Ca3Ga2O6 in P21; r²SCAN with the gap of HSE06, with independent particles; film k at 193 nm: 0.28; refractive index n of the film at 193 nm: 2.07
Ba2CdTeO6 in R-3; r²SCAN with the gap of HSE06, with independent particles; film k at 193 nm: 0.23; refractive index n of the film at 193 nm: 2.27
trigonal Mg3IrPt2Bi3 in P3m1; r²SCAN+rVV10, with independent particles; film k at 193 nm: 1.98; refractive index n of the film at 193 nm: 1.88; film thickness required to reach an optical density of 3 at 193 nm: 54 nm
cubic Mn3InO6 in Ia-3; r²SCAN with the gap of HSE06, with independent particles; film k at 193 nm: 1.12; refractive index n of the film at 193 nm: 2.40
CaSnO3 in Pnma; r²SCAN with the gap of HSE06, with independent particles; film k at 193 nm: 0.36; refractive index n of the film at 193 nm: 2.18
B2 RhGa in Pm-3m; r²SCAN, with independent particles; film k at 193 nm: 2.00; refractive index n of the film at 193 nm: 2.65; film thickness required to reach an optical density of 3 at 193 nm: 51 nm
orthorhombic HfCrSi in Pnma; r²SCAN, with independent particles; film k at 193 nm: 1.90; refractive index n of the film at 193 nm: 2.10
orthorhombic In4GaN5 in Pna21; r²SCAN with the gap of HSE06, with independent particles; film k at 193 nm: 1.21; refractive index n of the film at 193 nm: 2.26